NbHf4N4 (I4/m) | PBEsol | unit cell volume: 222.3 Å³ | number of atoms in the cell: 18
In2TeSe4 (I4/m) | r2SCAN+rVV10 | cell volume V: 400.3 Å³ | number of formula units Z: 2
ZnGeAs2 (P-4m2) | PBEsol | volume of the conventional unit cell (Z = 1): 89.80 Å³
NiLu (Pnma) | PBE+D3 | unit cell volume: 145.3 Å³ | number of atoms in the cell: 8
FeMnCsCl6 (P-31c) | MACE-MPA-0 (machine-learned potential) (remark: not the ground state) | unit-cell volume (18 atoms): 588.8 Å³
ZnMgO2 (R3m) | LDA | unit cell volume (hexagonal axes): 138.5 Å³ | number of formula units Z: 3 | volume per atom: 11.54 Å³
InAl3AsP3 (Cm) | PBEsol | unit cell volume: 355.1 Å³ | number of formula units Z: 2
CdZn3Se4 (Cm) | PET-OMat-S (machine-learned potential) | conventional cell volume (16 atoms): 402.2 Å³
Sc6Sn3Te11Se (Cm) | rev-vdW-DF2 | unit-cell volume (Z = 2): 1271 Å³ | volume per atom: 30.27 Å³
CoSr2SbO6 (Cmc21) | r2SCAN | unit cell volume: 509.2 Å³ | number of formula units Z: 4 | volume per atom: 12.73 Å³
CaSrGe2N2 (P21/m) | PBEsol | unit cell volume: 201.5 Å³ | number of formula units Z: 2
CuCoMo6 (Pm-3) | PBEsol | cell volume V: 113.6 Å³ | number of atoms in the cell: 8
RbY7Te20 (Cmcm) | PBEsol | unit-cell volume (Z = 4): 3640 Å³
Sc3HfTa2N6 (Cmcm) | r2SCAN | unit cell volume (Z = 4): 525.6 Å³
Fe3(HPO4)2(OH)5·H2O (P1) | r2SCAN+U+rVV10 | cell volume: 258.2 Å³ | number of formula units Z: 1
RbAgSiF6 (P312) | r2SCAN | unit cell volume (Z = 1): 154.0 Å³ | volume per atom: 17.11 Å³